Formula, Space group, Method, ΔE_hull [meV/atom], Crystal binding energy relative to isolated atoms [eV/atom], DOS(E_F) [per eV per atom], Unrenormalized Sommerfeld coefficient γ_0 [mJ/(mol K²)], Density ρ [g/cm³], ΔE_f with SOC [eV/atom]
BaLaRh2Sb2, "P-3m1, #164", r2SCAN+rVV10, 95, 4.87, 0.76, 10.80, 7.49, -0.925